Simulation summary

1. C12H9AgN4O3 (P-1): r2SCAN+rVV10 electron effective mass at 20° from [101] 6.5 m_0, me* at 19° from the (010) plane normal 9.4 m_0, electron effective mass at 11° from [10−1] 36 m_0
2. wurtzstannite Cu2MnGeSe4: r2SCAN meta-GGA me* along c 0.18 m_0, a-axis electron effective mass 0.21 m_0, effective electron mass in the b direction 0.25 m_0
3. HgCdI2 (R3m): r2SCAN+rVV10 electron mass m* in the basal (ab) plane 0.43 m_0, me* along c 0.45 m_0
4. AcWO4F (C2/m): r2SCAN meta-GGA effective electron mass in the b direction 1.4 m_0, electron effective mass along a direction 14° from [100] 1.4 m_0, me* (14° from c*) 1.9 m_0
5. Hf(SeO3)2 (R3): r2SCAN+rVV10 electron mass m* in the basal (ab) plane 1.3 m_0, me* along c 1.9 m_0
6. K2AgCdBr5 (Cmc21): r2SCAN+rVV10 a-axis electron effective mass 0.34 m_0, me* along c 0.35 m_0, effective electron mass in the b direction 0.46 m_0
7. AcI3 (P63/m): r2SCAN+rVV10 electron mass m* in the basal (ab) plane 0.75 m_0, me* along c 0.59 m_0
8. Mg2BN2Cl (Pbca): r2SCAN meta-GGA me* along c 0.39 m_0, a-axis electron effective mass 0.40 m_0, effective electron mass in the b direction 0.46 m_0